monoclinic CsMnPO3F3 [P2_1, monoclinic] / r2SCAN+U / single-crystal elastic constant C44: 21.1 GPa / single-crystal elastic constant C55: 15.5 GPa / single-crystal elastic constant C66: 21.2 GPa / single-crystal elastic constant C15: 6.2 GPa / single-crystal elastic constant C25: 3.3 GPa / single-crystal elastic constant C35: 5.9 GPa
monoclinic CsVO2(SeO3) [P2_1, monoclinic] / r2SCAN / average net Bader charge per Cs atom: 0.92 e / average net Bader charge per V atom: 2.24 e / average net Bader charge per Se atom: 2.11 e / average net Bader charge per O atom: -1.05 e
triclinic Ca2ZrTiSi2O10 [P-1, triclinic] / HSE06 / calculated minimum direct energy gap: 5.05 eV / calculated SOC-corrected band gap: 5.02 eV
tetragonal ZrAl3 / r2SCAN / resistivity ρ at 300 K: 10 μΩ cm; vs experiment: resistivity 17 μΩ cm (293 K)
TbPdZn [P-62m] / r2SCAN / bare Drude plasma energy: 3.83 eV / minimum Drude plasma frequency over polarization directions: 3.28 eV / lowest plasmon energy: 12.77 eV / plasmonic FOM (−Re ε/Im ε) at 633 nm: 0.52 / fraction of incident sunlight absorbed by an opaque specimen: 37 % / VLT (10 nm film): 34 %
orthorhombic CrSn2 [Fddd, orthorhombic] / r2SCAN / single-crystal elastic constant C44: 36.3 GPa / single-crystal elastic constant C55: 36.5 GPa / single-crystal elastic constant C66: 37.9 GPa
SnSe, Ga dopant on a Sn site (Ga_Sn) in a sheet, 1 out of 18 / r2SCAN / highest spin moment of any atom: 0.230 μ_B
Ag3P11 [Cm], Se on P's site, site 2a at 0.81 0 0.04 / r2SCAN with HSE06 band edges / spectral width of the emission at T = 300 K (h⁺ capture, initial q = 0): 0.37 eV